compound, symmetry, case, functional, moment within spheres of topmost atoms (Fe) [μB]
C16H14FeN6S4, P-1, "(011) surface plane, outermost layer S, subsurface C, H, HS, H, N, C, C2H, H, N and C4H", r2SCAN+rVV10, 3.38